Q: What does Boltzmann equation in r²SCAN give for K2Ge2S5·H2O (space group P1, triclinic) (temperature: 300)?
A: The r2SCAN BTE mode-averaged phonon linewidth normalized by frequency at room temperature is 12.41 %.

Q: What does r²SCAN+rVV10 give for Mn6SiPo4 (space group I4/mmm)?
A: The largest site-resolved magnetic moment is 4.21 μ_B, the μ_0M_s is 0.00 T and the ferromagnetic stabilization energy relative to the lowest competing magnetic order is -327 meV per magnetic atom.

Task: estimate the r2SCAN result for Al2BaS2Se2 (space group Cccm, orthorhombic).
Answer: orientationally averaged effective hole mass (harmonic average) 0.760 m₀

Task: estimate the r2SCAN result for stannite CuGaS4Zn2.
Answer: 3d orbital population per Cu atom (occupied states) 9.8, occupied Cu 3d band center relative to the valence band maximum -1.31 eV, 3d orbital population per Zn atom (occupied states) 10, occupied Zn 3d band center relative to the valence band maximum -7.02 eV, 4s orbital population per Ga atom (occupied states) 1.0 and occupied Ga 4s band center relative to the valence band maximum -8.69 eV

Task: estimate the WC result for Ag3CdPt6 (space group Pm, monoclinic) (under biaxial strain of +2.25% in the (010) plane, other dimensions fixed).
Answer: calculated band-gap energy 0.0 eV

Task: estimate the r2SCAN result for CaHf4O12Sr3 (space group Pm, monoclinic).
Answer: frequency ω of the strongest infrared-active mode 220 cm⁻¹, integrated intensity of the strongest infrared absorption band 2512 km/mol, total infrared intensity 21918 km/mol and max. polar LO freq. 808 cm⁻¹

Task: estimate the r²SCAN+rVV10 result for a neutral oxygen monovacancy (site 1 of 4) in O4STe (space group Cc, monoclinic) (24-site supercell, all Δμ = 0 relative to the elemental phases) (remark: doubtful: it includes the strain energy of another functional's geometry).
Answer: E_form 3.0 eV

Q: What does r2SCAN give for AlNiTb (space group P-62m, hexagonal)?
A: The 5d orbital population per Tb atom (occupied states) is 2.3, the centre of gravity of the occupied Tb 5d states with respect to the Fermi energy is -2.26 eV, the 3d orbital population per Ni atom (occupied states) is 8.9, the centre of gravity of the occupied Ni 3d states with respect to the Fermi energy is -1.94 eV, the 3p orbital population per Al atom (occupied states) is 2.3 and the centre of gravity of the occupied Al 3p states with respect to the Fermi energy is -2.64 eV.

Task: estimate the r²SCAN with HSE06 band edges result for a native silver interstitial in Ag2CdO4 (space group I4_1/a, tetragonal) (chemical potentials set by the host's decomposition products) (remark: further charges may be stable).
Answer: E_f(q = +1, E_F = E_VBM) 1.04 eV

Q: What does r2SCAN give for Nb2O15P4 (space group P-1, triclinic)?
A: The convex hull distance ΔE_hull is 16 meV/atom, the cohesive energy of the solid is 5.78 eV atom⁻¹ and the density is 3.04 g cm⁻³.

Q: What does r2SCAN give for Al4AsN2P (space group Amm2, orthorhombic)?
A: The calculated band-gap energy is 0.0 eV.

Task: estimate the Stillinger-Weber (force field) result for HgTe5Zn4 (space group R3m, rhombohedral) (+3% axial strain in the [1-100] direction).
Answer: mean atomic volume 30 Å³/atom

Task: estimate the r2SCAN result for AlO4P (space group C2/c, monoclinic).
Answer: 3p orbital population per Al atom (occupied states) 0.7, occupied Al 3p band center relative to the valence band maximum -4.30 eV, 3p orbital population per P atom (occupied states) 1.1, occupied P 3p band center relative to the valence band maximum -5.13 eV, 2p orbital population per O atom (occupied states) 5.1 and occupied O 2p band center relative to the valence band maximum -2.65 eV

Task: estimate the PET-OMAD-S (machine-learned potential) result for MgPd2Y (space group Fm-3m, cubic).
Answer: formation energy from the elements -0.8 eV atom⁻¹

Q: What does r2SCAN give for the (100) surface of matlockite-type BaClF (space group P4/nmm) (ending in BaClF over BaClF, from the bulk band edges)?
A: The surface ionization potential is 6.4 eV.

Q: What does r²SCAN+U give for rhodonite (MnO3Si) (space group P-1, triclinic)?
A: The n-type DOS effective mass is 0.28 m₀, the N_C (300 K) is 3.7e+18 cm^-3, the energy separation to the next conduction band of the same spin is 1.20 eV, the separation between the spin-up and spin-down conduction band minima is 0.16 eV, the hole effective mass is 22 m₀ and the density of states effective mass of holes is 11 m₀.